First-principles data

Task: estimate the strained cells' levels (r2SCAN, without spin-orbit coupling) result for Al2CS (I-42d).
Answer: deformation potential E<sub>def</sub> of the valence band 2.4 eV